Computed values

Cd(BrO3)2·2H2O (No. 19)
functional: r2SCAN+rVV10
valence-band separation Ev1 − Ev2: 0.00 eV

PdKPS4 (No. 140)
functional: r2SCAN+rVV10
valence-band separation Ev1 − Ev2: 0.30 eV

CsCu2H3 (Cmcm)
functional: r2SCAN
valence-band separation Ev1 − Ev2: 0.00 eV

ScNaK2O3 (No. 67)
functional: r2SCAN
valence-band separation Ev1 − Ev2: 0.00 eV

SrB2Cl8 (No. 15)
functional: r2SCAN+rVV10
valence-band separation Ev1 − Ev2: 0.00 eV

C7H9NOS (No. 14)
functional: r2SCAN+rVV10
valence-band separation Ev1 − Ev2: 0.00 eV

YPb2SbO6 (No. 12)
functional: r2SCAN
valence-band separation Ev1 − Ev2: 0.34 eV

C16H12BrFO2S (P-1)
functional: r2SCAN+rVV10
valence-band separation Ev1 − Ev2: 0.15 eV

SnPb3Br6Cl2 (No. 12)
functional: r2SCAN+rVV10
valence-band separation Ev1 − Ev2: 0.75 eV

CdHgGeSe4 (No. 82)
functional: r2SCAN+rVV10
valence-band separation Ev1 − Ev2: 0.00 eV

pyrochlore Sn2Tm2O7
functional: r2SCAN
valence-band separation Ev1 − Ev2: 0.00 eV

NbY3O7 (No. 2)
functional: r2SCAN
valence-band separation Ev1 − Ev2: 0.01 eV